Calculated properties

formula; space group; method; remark; result
monoclinic Ta4Rh3Au5; Cm; PET-OMat-S (machine-learned potential); -; "cell volume V 401.5 Å³; number of atoms in the cell 24"
monoclinic Ta5Mo; C2/m; DFT (PBEsol); -; cell volume V (Z = 2) 206.7 Å³
monoclinic AsS; C2/c; MACE-MPA-0+D3(BJ) (machine-learned potential); -; cell volume V (32 atoms) 787.5 Å³
YSc4AlN6; Pmmm; PET-OMAD-S+D3(BJ) (machine-learned potential); -; cell volume V (Z = 1) 132.0 Å³
monoclinic Sc5Al3N8; P2/m; DFT (PBE); -; cell volume V (16 atoms) 166.6 Å³
orthorhombic Au3Ag4; Immm; EAM (force field); -; "cell volume V 234.8 Å³; number of formula units Z 2"
triclinic Sr8Cr7O28(SeO4); P1; r2SCAN meta-GGA; -; "cell volume V 688.8 Å³; number of atoms in the cell 48"
cubic Sn7Si; P-43m; revTPSS; -; "cell volume V 263.3 Å³; number of formula units Z 1"
SrCaPt2Cd; Imm2; HSE06 hybrid DFT; -; "cell volume V (10 atoms) 238.6 Å³; volume per atom 23.86 Å³"
cubic LuAuSn; F-43m; DFT (PBEsol); -; cell volume V (12 atoms) 282.8 Å³
monoclinic K2PbZrTe4; P2/m; TPSSh; -; "cell volume V 285.5 Å³; number of formula units Z 1; volume per atom 35.69 Å³"
trigonal CoAuCuIn3; P-3m1; DFT (PBEsol); -; "cell volume V (Z = 2) 227.6 Å³; volume per atom 18.97 Å³"
ZrWSe2Te2; P3m1; vdW-DF2; -; "cell volume V 175.4 Å³; number of atoms in the cell 6; volume per atom 29.23 Å³"
hexagonal CaRh6Sn3Si; P-6m2; r2SCAN meta-GGA; -; cell volume V (11 atoms) 188.4 Å³
orthorhombic Ti2W2CN3; Pmm2; HSE06 hybrid DFT; -; cell volume V (Z = 1) 79.78 Å³
monoclinic CsK3Au2BiSb; Pm; r2SCAN+D4; -; "cell volume V (8 atoms) 291.3 Å³; volume per atom 36.41 Å³"
A15 V3Al; -; HSE06 hybrid DFT; doubtful; cell volume V (8 atoms) 108.1 Å³
cubic NbFe4Co; F-43m; GAM; doubtful; "cell volume V (Z = 4) 314.0 Å³; volume per atom 13.08 Å³"
TeAsCl; P3m1; rVV10; -; "cell volume V 82.55 Å³; number of atoms in the cell 3; volume per atom 27.52 Å³"
matlockite-type BaFI; P4/nmm; DFT (PBEsol); -; "cell volume V 168.0 Å³; number of atoms in the cell 6; volume per atom 28.00 Å³"
monoclinic MgScCuTe3; P2_1/m; DFT (PBEsol); -; "cell volume V 294.1 Å³; number of formula units Z 2"
monoclinic SrV2O6; C2/m; r2SCAN meta-GGA; -; "cell volume V 276.7 Å³; number of formula units Z 2; volume per atom 15.37 Å³"
Mn4GaZn; Cmmm; SevenNet-l3i5 (machine-learned potential); -; "cell volume V 144.8 Å³; number of atoms in the cell 12"
monoclinic TaNb5CN2; Cm; r2SCAN meta-GGA; -; cell volume V (Z = 2) 245.1 Å³